{"compound": "BaInGaF6", "space_group": "P3m1", "system": "Ba_In center", "method": "HSE", "transition level above valence band (+1/-1) [eV]": 3.34, "transition level below conduction band (+1/-1) [eV]": 1.47}
{"compound": "Li2CuF6", "space_group": "Pnnm", "method": "r²SCAN", "formation energy [eV per atom]": -2.2}
{"compound": "Sn3SSe3Te2", "space_group": "P3m1", "method": "HSE06+D3(BJ)", "remark": "doubtful: the average over energy may be far from the value at the Fermi level itself, and can even change the other way", "density of states within about 0.2 eV of the Fermi level [states/eV per atom]": 0.100}
{"compound": "LaRuSn2", "space_group": "P2_1/m", "method": "r²SCAN", "interband ε2 (0.5 eV)": 23, "interband ε2 (0.75 eV)": 23, "interband ε2 (1 eV)": 29, "interband ε2 (1.25 eV)": 24, "interband ε2 (1.5 eV)": 17, "interband ε2 (2 eV)": 17}
{"compound": "BaY2Zn3", "space_group": "P4/mmm", "method": "r²SCAN", "calculated band gap [eV]": 0.0}
{"compound": "La2ZnCoO6", "space_group": "R-3", "method": "r2SCAN+U", "electron density of states mass [m_e]": 2.9, "effective density of conduction states at 300 K [per cm³]": 1.2e+20, "distance to the next conduction band of its spin [eV]": 0.28, "hole mass [m_e]": 1.5, "hole density of states mass [m_e]": 7.5, "effective density of valence states at 300 K [per cm³]": 5.2e+20}
{"compound": "ordered V2In0.5Ga0.5C", "space_group": "P-3m1", "system": "superlattice, 2/2 stacking", "method": "MACE-MPA-0 (machine-learned potential)", "formation energy [eV per atom]": -0.5}
{"compound": "ordered Cd2PI0.5Br0.5", "space_group": "I-42m", "method": "r2SCAN+rVV10", "formation energy [eV per atom]": -0.4}